* (11-20) NbMnSi surface (space group P-62m): r²SCAN surface energy γ 2.5 J m⁻²
* (001) La$_2$Ir surface (space group Pnma): r²SCAN (remark: perhaps lowered by a distortion) surface energy γ 0.6 J m⁻²
* (100) SnSbBS$_4$ surface (space group P2$_1$), top layer a half layer of S, then B: r2SCAN+rVV10 surface energy γ 0.2 J m⁻²
* Tl2Ge2O7 (space group P41212), (101) surface: r²SCAN surface energy γ 0.8 J m⁻²
* (110) Al$_2$MoN$_4$ surface (space group I-42d): r²SCAN surface energy γ 1.8 J m⁻²
* (102) chalcopyrite zinc tin diarsenide surface (space group I-42d): r2SCAN+rVV10 surface energy γ 0.8 J m⁻²
* (331) Zn$_3$BeSe$_4$ surface (space group P-43m): r²SCAN surface energy γ 0.6 J m⁻²
* BaNiSi (space group P4/nmm), (100) surface, 12.0 Å film: optB88-vdW (remark: doubtful: it includes the strain energy of another functional's geometry) surface energy γ 1.0 J m⁻²
* (31-1) GeMoO$_4$ surface (space group C2/m): r²SCAN surface energy γ 1.1 J m⁻²
* (101) LuCu$_2$ surface (space group Imma), top layer 2 Cu, then Lu: r²SCAN surface energy γ 1.7 J m⁻²
* (001) BaAu$_2$SnS$_4$ surface (space group C222$_1$), top layer a half layer of Ba, then S: r2SCAN+rVV10 surface energy γ 0.5 J m⁻²
* Gd5Ge3C (space group P63/mcm), (10-12) surface: r²SCAN surface energy γ 0.9 J m⁻²
* (100) ZrMnPt$_2$ surface (space group I4/mmm), film thickness 8.0 Å: GGA-PBEsol surface energy γ 2.2 J m⁻²
* (010) Sc$_6$SeS$_5$ surface (space group C2/m), film thickness 5.5 Å: GGA-PBEsol surface energy γ 1.2 J m⁻²
* Ge (germanium) (space group P2$_1$), (031)-oriented surface: r²SCAN surface energy γ 0.9 J m⁻² [experimental value: Ge (Fd-3m): surface energy = 1.06 J/m² ({111} implied)]
* (10-1) NdBi$_2$TiNbO$_9$ surface (space group P2$_1$): r²SCAN surface energy γ 0.9 J m⁻²
* (010) Mg$_2$ZrB$_4$O$_{10}$ surface (space group Pc): r²SCAN surface energy γ 1.3 J m⁻²
* (201) La$_4$N$_3$F surface (space group Cmmm): r2SCAN+rVV10 surface energy γ 0.9 J m⁻²
* (001) Mn$_3$Co$_4$Ge$_6$ surface (space group Cmm2): r²SCAN surface energy γ 1.3 J m⁻²
* (010) W$_2$Fe$_6$C surface (space group Pmmm): r²SCAN surface energy γ 2.4 J m⁻²
* BaCl2 (space group R-3m), (13-41) surface: r2SCAN+rVV10 surface energy γ 0.3 J m⁻²
* (010) Ba$_6$O$_5$F surface (space group C2/m), film thickness 11.6 Å: GGA-PBEsol surface energy γ 0.9 J m⁻²
* (110) LiLuNiGe surface (space group F-43m), film thickness 6.5 Å: r²SCAN surface energy γ 1.0 J m⁻²
* (10-14) TlScO$_3$ surface (space group R-3): r²SCAN surface energy γ 1.1 J m⁻²